## P42/mnm SnO2(100) on P-3m1 HfS2(0001)
r2SCAN+rVV10 with HSE06 band edges results
VBO (film − the substrate): -2.05 eV
CBO (film − the substrate): -1.04 eV

## ZnTe(110) deposited on InGaSb2(112) [zincblende (110)]
r2SCAN+rVV10 results
remark: not checked against measurements
VBO (film − the substrate): -0.65 eV
CBO (film − the substrate): 1.08 eV

## YN(100) deposited on RbLaO2(10-14)
r2SCAN+rVV10 with HSE06 band edges results
VBO (film − the substrate): 2.28 eV
CBO (film − the substrate): -1.40 eV

## Fd-3m Si(110) on F-43m AlP(110)
r2SCAN+rVV10 with HSE06 band edges results
VBO (film − the substrate): 1.13 eV
measured: the interface of AlP with Si: valence band offset 1.35 eV (Si's edge is the higher)